DFT results

* Cu$_{16}$Cd$_7$BeSi$_8$S$_{32}$ (space group No. 8): HSE volume of the unit cell 2451 Å³, number of formula units Z 2, volume per atom 19.15 Å³
* H$_4$AsF (space group No. 36): SevenNet-l3i5+D3(BJ) (machine-learned potential) volume of the unit cell (24 atoms) 523.9 Å³